DFT results

With r²SCAN+rVV10, we obtain for GdMnS₃Tl (space group Cmcm, no. 63) a thallium 6s occupation number per atom of 1.9, a band center ε_6s − E_VBM of occupied Tl states of -4.29 eV, a thallium 6p occupation number per atom of 0.9, a gadolinium 5d occupation number per atom of 1.9, a gadolinium 4f occupation number per atom of 7.1 and a band center ε_4f − E_VBM of occupied Gd states of -4.45 eV.
With r2SCAN, we obtain for Hf₂Mn₃Re (space group P6₃/mmc, no. 194) a magnetic moment of 0.0 μB/atom.
Calculations on Hg4O2TeS (space group Cm) with SOGGA yield a volume of 21 Å³/atom.
With r²SCAN-L, we obtain for Cu7Tl (space group Fm-3m) an enthalpy of formation of 0.2 eV atom⁻¹.